1. AuIrS4 (gold iridium sulfide) (P2/m): r2SCAN meta-GGA hole mass (along b) 0.57 m_e, hole mass (at 5° from [10−1]) 0.65 m_e, hole mass (at 20° from [101]) 1.8 m_e
2. Rb2PbNb2O7 (rubidium lead niobium oxide) (Imm2): r2SCAN meta-GGA hole mass (along c) 1.2 m_e, hole mass (along a) 1.3 m_e
3. Sr2AlV11O22 (strontium aluminum vanadium oxide) (Amm2): r²SCAN+U hole mass (along c) 7.7 m_e, hole mass (along b) 9.8 m_e
4. CaO3 (Aea2): r2SCAN meta-GGA hole mass (along b) 2.0 m_e, hole mass (along c) 2.1 m_e, hole mass (along a) 2.3 m_e
5. AcFeTeO6 (P-31c): r²SCAN+U hole mass (in the ab plane) 6.6 m_e, hole mass (along c) 7.3 m_e
6. TlCu2IBr2 (P21/m): r²SCAN+rVV10 hole mass (at 12° from c) 1.9 m_e, hole mass (along b) 2.6 m_e, hole mass (at 12° from the normal to the bc plane) 5.9 m_e
7. SrTe2O6 (P312): r2SCAN meta-GGA hole mass (in the ab plane) 3.3 m_e, hole mass (along c) 6.2 m_e
8. TiNbF6 (titanium niobium fluoride) (I4/mmm): r²SCAN+U hole mass (in the ab plane) 7.0 m_e, hole mass (along c) 3.6 m_e
9. LiCuMnO4 (Imma): r²SCAN+U hole mass (along b) 0.92 m_e, hole mass (along c) 2.6 m_e, hole mass (along a) 6.3 m_e
10. C10H8I3N2Sb (P-1): r²SCAN+rVV10 hole mass (at 5° from [101]) 1.7 m_e, hole mass (at 8° from [1−1−1]) 4.9 m_e, hole mass (at 5° from [110]) 31 m_e
11. CsEr2Cu3Se5 (cesium erbium copper selenide) (Cmcm): r2SCAN meta-GGA hole mass (along a) 0.80 m_e, hole mass (along c) 1.1 m_e, hole mass (along b) 2.0 m_e
12. Li5NIBr (Imm2): r2SCAN meta-GGA hole mass (along a) 3.0 m_e, hole mass (along c) 12 m_e
13. Cs4P2Se9 (C2/c): r²SCAN+rVV10 hole mass (at 16° from [10−1]) 5.4 m_e, hole mass (along b) 7.1 m_e, hole mass (at 19° from [101]) 10 m_e
14. Li4TiMoO6 (lithium titanium molybdenum oxide) (C2): r²SCAN+U hole mass (along b) 7.5 m_e, hole mass (at 14° from [101]) 8.4 m_e, hole mass (at 14° from [10−1]) 18 m_e
15. Cs2RbAlSb2 (Ibam): r²SCAN+rVV10 hole mass (along c) 0.58 m_e, hole mass (along a) 0.65 m_e, hole mass (along b) 7.7 m_e
16. ZrSe2 (zirconium selenide) (P-6m2): r²SCAN+rVV10 hole mass (in the ab plane) 0.45 m_e, hole mass (along c) 0.40 m_e
17. RbLuSiS4 (Pnma): r²SCAN+rVV10 hole mass (along b) 0.46 m_e, hole mass (along c) 7.3 m_e, hole mass (along a) 28 m_e
18. Sr2IrTaO6 (strontium iridium tantalum oxide) (C2/m): r2SCAN meta-GGA hole mass (along c) 1.7 m_e, hole mass (along b) 1.8 m_e, hole mass (normal to the bc plane) 4.8 m_e
19. Ca2NbWN5 (Cmc21): r2SCAN meta-GGA hole mass (along a) 1.2 m_e, hole mass (along c) 2.0 m_e, hole mass (along b) 3.1 m_e
20. Li3Er2BiS6 (C2/m): r2SCAN meta-GGA hole mass (along a) 0.66 m_e, hole mass (along b) 1.2 m_e, hole mass (normal to the ab plane) 1.8 m_e
21. Sr3NiOs2O9 (strontium nickel osmium oxide) (P-3m1): r²SCAN+U hole mass (in the ab plane) 1.8 m_e
22. Na5TcO6 (C2/m): r2SCAN meta-GGA hole mass (along c) 12 m_e, hole mass (normal to the bc plane) 20 m_e, hole mass (along b) 24 m_e
23. KRhNpS3 (potassium rhodium neptunium sulfide) (Cmcm): r2SCAN meta-GGA hole mass (along c) 2.2 m_e, hole mass (along a) 2.9 m_e, hole mass (along b) 16 m_e
24. Rb2BeO2 (rubidium beryllium oxide) (C2/m): r2SCAN meta-GGA hole mass (at 16° from c) 4.1 m_e, hole mass (at 16° from the normal to the bc plane) 18 m_e, hole mass (along b) 26 m_e